r2SCAN+SOC run on YPd2Bi (space group Fm-3m), electrons (remark: The undoped crystal's own electrons and holes change the coefficient by 10 μV/K or more up to 10²¹ per cm³ at 300 K, up to 10²¹ at 600 K and up to 10²¹ at 900 K, and the second set's often at heavier doping and lower temperature too. Those values, of which some even have their sign reversed, hang on the overlap, and on giving electrons and holes the same relaxation time. HSE06 gives these bands no gap) finished: thermoelectric power at 300 K and a carrier density of 1e+18 cm⁻³ = 4 uV/K, thermoelectric power at 300 K and a carrier density of 1e+19 cm⁻³ = 4 uV/K, thermoelectric power at 300 K and a carrier density of 1e+20 cm⁻³ = 2 uV/K, thermoelectric power at 300 K and a carrier density of 1e+21 cm⁻³ = -10 uV/K
r²SCAN run on orthorhombic TmRhAl (space group Pnma, orthorhombic) finished: shear modulus = 39 GPa, Young's modulus E = 105 GPa
r²SCAN run on Y5Co5In (space group Cmcm) finished: In 5p orbital occupancy per atom = 2.5, E_F-referenced center of mass of the occupied In 5p partial DOS = -2.39 eV
r2SCAN+rVV10 run on P63mc GaN(0001)A/P63/mmc MoSe2(0001) finished: separation work = 0.629 J/m^2, shortest film–substrate distance = 2.77 angstrom, interfacial dipole = 0.228 eV
r2SCAN with HSE06 band edges run on ZrN/GaP(001) interface (remark: this method failed a lab check: a barrier's change between two contacts on one III–V crystal; this method failed a lab check: a barrier's change between two nitrides or other such compounds on Si or Ge) finished: n-type barrier height = 1.04 eV, p-type barrier height = 1.20 eV
r2SCAN+rVV10 run on monoclinic Y6GeSb3Se2 (space group C2/m, monoclinic) finished: electric field gradient V_zz at Ge = -0.89 ×10²¹ V/m², η_Q(Ge) = 0.30, Ge quadrupolar coupling magnitude = 4.20 MHz, highest Ge NQR frequency = 0.694 MHz, electric field gradient V_zz at Se = -2.07 ×10²¹ V/m², η_Q(Se) = 0.00
r²SCAN run on Cd2P2O7 (space group P-1) finished: E_hull = 0.0 meV atom⁻¹, E_coh per atom = 4.75 eV per atom, mass per unit volume = 4.93 g/cm³ [lab value: density = 4.965 g/cm³ (288 K)]
r²SCAN run on WC-type zirconium monosulfide (space group P-6m2, hexagonal) finished: reflectance at 450 nm = 47 %, reflectance at 550 nm = 48 %, reflectance at 633 nm = 50 %, reflectance at 650 nm = 51 %
r²SCAN run on G-phase Mn6Ni16Si7 finished: Mn 3d orbital occupancy per atom = 5.5, E_F-referenced center of mass of the occupied Mn 3d partial DOS = -3.11 eV, Ni 3d orbital occupancy per atom = 8.9, E_F-referenced center of mass of the occupied Ni 3d partial DOS = -2.31 eV, Si 3p orbital occupancy per atom = 3.3, E_F-referenced center of mass of the occupied Si 3p partial DOS = -4.65 eV
r²SCAN run on orthorhombic Pt3Ga2As(031) slab (space group Pnma, orthorhombic) finished: workfunction = 4.63 eV
r²SCAN run on monoclinic Mg5CdO6(111) slab (space group C2/m, monoclinic), outermost layer Mg2O, subsurface O finished: calculated E_g,surf = 2.70 eV
r²SCAN run on hexagonal MoGaAl4 (space group P6322, hexagonal) finished: K_0 = 131 GPa